formula  symmetry  method  result
Na7La8NS14  Cm  r2SCAN  cell volume (120 atoms) 3016 Å³
Ta₃GeN  Cmcm  r2SCAN  cell volume (Z = 4) 285.2 Å³; volume per atom 14.26 Å³
Re₂TaB₆  R3̄m  r2SCAN  cell volume (hexagonal axes, 54 atoms) 502.2 Å³
MnWP₂Br₂  P6̄m2  rev-vdW-DF2  cell volume 140.7 Å³; number of formula units Z 1